Simulation summary

At the SevenNet-l3i5 (machine-learned potential) level, SrTaNO$_2$ (space group Ima2, orthorhombic) (remark: without LO-TO splitting) shows a highest zone-center phonon of 907 cm⁻¹. According to r²SCAN, PtSc$_6$S$_4$ (space group Cmcm, orthorhombic) has an elastic constant (C11) of 175 GPa, an elastic constant (C12) of 80.3 GPa, an elastic constant (C13) of 54.3 GPa, an elastic constant (C22) of 160 GPa, an elastic constant (C23) of 64.8 GPa and an elastic constant (C33) of 183 GPa. According to r²SCAN, Ni$_3$FePt$_4$ (space group P4/mmm, tetragonal) has a density of states within about 0.2 eV of the Fermi level of 0.945 states/eV per atom, a spin polarisation near the Fermi level of -64.33 %, a shear modulus (Hill average) of 97.34 GPa, a Young's modulus (Hill average) of 255.9 GPa, an elastic constant C11 of 380.9 GPa and an elastic constant C12 of 137.7 GPa. At the r²SCAN level, full-Heusler LiPd$_2$Ge shows a reflectance (450 nm) of 33 %, a reflectance (550 nm) of 49 %, a reflectance (633 nm) of 66 % and a reflectance (650 nm) of 70 %. At the r²SCAN level, CuAuSb (space group F-43m) shows a states at the Fermi level of 0.36 per eV per atom. According to r²SCAN, Co$_3$NiPdPtCu$_4$ (space group P4/mmm, tetragonal) has a shear modulus of 74 GPa and a Young's modulus of 196 GPa. According to perturbation theory (r²SCAN), ScAlCO (space group R-3m) (temperature: 300, bands: hse06, carriers: holes, doping: 19) has an electronic permittivity, as AMSET was given it of 7.8. At the r²SCAN + spin-orbit coupling level, W$_8$Mn (space group I4/mmm, tetragonal) shows an orbital moments (spins along c, Mn) of 0.122 μB and an orbital moments (spins along [110], Mn) of 0.112 μB. According to r²SCAN+rVV10, B2 CsCl has a mean Bader basin volume (Cs) of 34.7 Å³ and a mean Bader basin volume (Cl) of 33.5 Å³. According to r²SCAN+rVV10, Ca$_6$AuBi$_5$ (space group Cmmm, orthorhombic) has a states at the Fermi level per eV per atom of its element (Ca 3d) of 0.19, a states at the Fermi level per eV per atom of its element (Au 5d) of 0.019, a states at the Fermi level per eV per atom of its element (Bi 6s) of 0.018 and a states at the Fermi level per eV per atom of its element (Bi 6p) of 0.67. According to r²SCAN+U, CeNiV2O8 (space group P-3m1) has a magnetisation of 0.14 T. At the r²SCAN level, Ba2Pt4Ga3Al (space group P-4m2) shows a resistivity times mean free path along worst axis of 40.6 ×10⁻¹⁶ Ω m². According to optB88-vdW, Na$_3$Ta$_2$BiO$_9$ (space group P$\bar{3}$m1, trigonal) (remark: doubtful: it includes the strain energy of another functional's geometry) has a formation energy of -2.33 eV per atom. At the r²SCAN level, CaAl12O19 (space group P63mc) shows a refractive indices for light polarised (across c) of 1.756 and a refractive indices for light polarised (along c) of 1.750. Experiment gives CaAl12O19 (P63/mmc) a refractive index of 1.758 (single crystal, at 589 nm, in the basal plane). Experiment gives CaAl12O19 (hexagonal, P63/mmc) a refractive index of 1.75 (at 589 nm, along c). According to r²SCAN, Cd$_3$V$_2$O$_8$ (space group P2$_1$, monoclinic) has a magnetic moment of 0.00 μB per atom. At the r²SCAN level, Mg$_3$ZnGa$_2$ (space group Cmmm, orthorhombic) shows a plasma frequency of 8.96 eV, a rms Fermi velocity of 13.1 ×10⁵ m/s, a resistivity times mean free path of 8.34 ×10⁻¹⁶ Ω m², a lowest plasma frequency of 8.79 eV, a highest plasma frequency of 9.10 eV and a resistivity times mean free path along best axis of 7.94 ×10⁻¹⁶ Ω m². At the HSE level, ZnPbHg$_2$SeTe$_3$ (space group Pmm2, orthorhombic) (on the lattice of ZnCdHg2SeTe3) shows a mean distance to the nearest neighbour of 2.668 Å and a mean distance from the Pb site to its 4 nearest neighbours of 3.036 Å. At the r²SCAN level, V$_4$WFe$_5$ (space group P4/mmm, tetragonal) shows a site moments (W) of -0.07 μB. According to r²SCAN, Ni$_2$Pd$_2$Pt$_5$ (space group C2/m, monoclinic) has a formation energy of -0.07 eV per atom. At the HSE level, SiTe2 (space group Pa-3) shows a calculated band gap of 0.00 eV. According to evGW0@r²SCAN, Sr$_4$MgZnSb$_4$ (space group Cm, monoclinic) (+0.75% biaxial strain in the (001) plane) has a calculated smallest direct gap of 1.478 eV. According to r²SCAN+rVV10, RbK3Zn4Cl12 (space group R32, no. 155) has a field gradient Vzz (Rb) of 0.46 ×10²¹ V/m², a field gradient's asymmetry (Rb) of 0.00, a quadrupole coupling size (Rb) of 1.48 MHz, a highest NQR line (Rb) of 0.739 MHz, a field gradient Vzz (K) of 0.23 ×10²¹ V/m² and a field gradient's asymmetry (K) of 0.95. At the r²SCAN with HSE06 band edges level, interstitial C in Al5C3N (space group P63/mmc) shows a unpaired electrons (charge +4) of 0.00, a unpaired electrons (charge +2) of 0.00, a unpaired electrons (charge +1) of 1, a unpaired electrons (charge 0) of 0.00, a unpaired electrons (charge -1) of 1 and a unpaired electrons (charge -2) of 0.00. At the r²SCAN level, the (111) surface of Rb5SiO4(OH) (space group C2/m) shows a surface energy of 0.33 J/m².